## B-Nb2O5 [C2/c], 1s core orbital of oxygen
HSE06 results
VBM-referenced binding energy (BE): 526.42 eV

## Rh2O3(II)-type Al2O3, 2p3/2 core orbital of aluminum
HSE06 results
VBM-referenced binding energy (BE): 71.08 eV

## Mg3BN3 [P4/mmm], 2p3/2 core orbital of magnesium
HSE06 results
VBM-referenced binding energy (BE): 49.38 eV

## CaO2 [I4/mmm], 1s core orbital of oxygen, reference: IrO2, in space group 136
r2SCAN results
VBM-referenced binding energy (BE): 530.73 eV
core-level shift (CLS): 0.73 eV
initial-state shift: -1.39 eV
final-state relaxation component of ΔBE: 2.12 eV

## Sr7HfB6O18 [R-3], 3d core orbital of strontium, reference: strontium, in space group 225
r2SCAN results
VBM-referenced binding energy (BE): 131.53 eV
core-level shift (CLS): -2.67 eV
initial-state shift: -4.77 eV
final-state relaxation component of ΔBE: 2.10 eV

## ScYO3 [Ibca], 3d5/2 core orbital of yttrium
HSE06 results
VBM-referenced binding energy (BE): 152.64 eV

## AgCdInS3 [Cm], Ag 3d core level, reference: silver, in space group 225
r2SCAN results
VBM-referenced binding energy (BE): 367.36 eV
core-level shift (CLS): -0.94 eV
initial-state shift: -1.88 eV
final-state relaxation component of ΔBE: 0.93 eV

## KInO [C2/m], O 1s core level
HSE06 results
VBM-referenced binding energy (BE): 528.49 eV